## RbAcW2O8 (space group No. 12)
r2SCAN shifted to the HSE06 gap results
index of refraction for b-polarized light (589 nm): 2.02
refractive index n for 589 nm light polarised almost normal to the a–b plane: 2.02
principal refractive index at 589 nm (8° from a): 2.04

## ordered Mg0.25Hg0.25Cd0.5S (space group No. 121)
r2SCAN+rVV10 results
maximum phonon frequency: 375 1/cm
maximum ω_LO(Γ): 375 1/cm
mean phonon frequency: 188 1/cm
T_D derived from the average phonon frequency: 360 K
maximum phonon gap width Δω_max: 40 1/cm
zero-point energy (ZPE): 34.9 meV per atom

## NASICON-type lithium iron(III) phosphate, at T = 300 K
r2SCAN+U results
median phonon mean free path for heat conduction: 31 nm
median phonon group velocity (heat-carrying modes): 3.7 km s⁻¹
thermal-conductivity-weighted median phonon lifetime: 6.7 ps

## Ca6Sn2NCl (space group No. 225)
r2SCAN+rVV10 results
Sn 5s orbital occupancy per atom: 1.7
occupied Sn 5s band center relative to the valence band maximum: -6.81 eV
Sn 5p orbital occupancy per atom: 4.5
occupied Sn 5p band center relative to the valence band maximum: -1.49 eV
N 2p orbital occupancy per atom: 4.9
occupied N 2p band center relative to the valence band maximum: -3.27 eV

## SrCuSF (space group No. 129), Cl atom occupying a S lattice site (Cl_S)
r2SCAN with HSE06 band edges results
zero-phonon line (ZPL) for hole capture at q = -1: 1.87 eV
d_FC (hole capture, initial charge state -1): 0.70 eV
mean phonon energy of the q → q + 1 hole-capture transition with q = -1: 24 meV
lower limit on the Huang–Rhys factor for hole capture by a center of charge -1: 28.6
classical NMP hole-capture barrier (initial charge state -1): 0.50 eV
peak photon energy emitted if hole capture by the -1 charge state is radiative: 1.18 eV

## a-SiTeS (atomic ratio Si:Te:S = 43:32:25)
r2SCAN with HSE06's shift results
remark: a learned potential made the glass
n (λ = 1550 nm): 2.571

## Ag2PtBr6 (space group No. 148)
r2SCAN+rVV10 results
avg. Bader charge (Ag): 0.53 e
avg. Bader charge (Pt): 0.65 e
avg. Bader charge (Br): -0.28 e

## Au2HfIn (space group Fm-3m)
r2SCAN results
bulk modulus B: 145 GPa

## ordered Ba0.5Ca0.5RuO4 (space group No. 148)
r2SCAN results
E above hull: 86 meV per atom
cohesion energy: 5.02 eV atom⁻¹
crystal density: 4.55 g/cm³

## HgTl2PbCl4 (space group No. 12)
PBEsol results
lowest zone-centre optic mode frequency (negative when imaginary): 15.97 1/cm
orientationally averaged electronic relative permittivity ε_r,∞: 5.474
static refractive index n(0) averaged over directions: 2.340

## CaZrCo4P4 (space group No. 123)
r2SCAN results
avg. Bader charge (Ca): 1.36 e
avg. Bader charge (Zr): 1.73 e
avg. Bader charge (Co): -0.01 e
avg. Bader charge (P): -0.76 e

## aluminum vanadate (space group No. 82), Mg atom occupying an Al lattice site (Mg_Al)
r2SCAN with HSE06 band edges results
remark: further charges may be stable
(−/0) thermodynamic transition level above the valence band edge: 1.75 eV
(−/0) thermodynamic transition level below the conduction band edge: 3.27 eV

## La4Ti5O2S12 (space group No. 38)
r2SCAN results
m_h* (∥ a): 1.6 m_0
hole effective mass along [010]: 2.5 m_0
hole eff. mass (c direction): 2.7 m_0

## BaHg6 (space group No. 62)
r2SCAN results
g(E_F): 0.45 per eV per atom

## KNa2VO4 (space group No. 121)
PET-MAD-S 1.6 (machine-learned potential) results
elastic stiffness coefficient c44: 21.23 GPa
Poisson's ratio from the Hill-averaged bulk and shear moduli: 0.309
isotropic aggregate V_P: 5.124 km s⁻¹
transverse elastic wave velocity in the polycrystal: 2.692 km s⁻¹
Debye temperature from elastic wave velocities: 364.4 K

## Mg2ZrO4 (space group C2/m)
r2SCAN results
vibrational frequency with the highest IR intensity: 332 1/cm
intensity of the strongest infrared line: 1352 km/mol
infrared intensity sum: 5820 km/mol
frequency of the highest polar LO mode: 750 1/cm